PBEsol run on orthorhombic Cs2SnBr2I4 (Imm2) finished: unit cell volume (Z = 2) = 735.6 Å³
HSE06 run on rhombohedral AgRhSe2 (R-3m) finished: unit cell volume (hexagonal axes) = 234.5 Å³, number of formula units Z = 3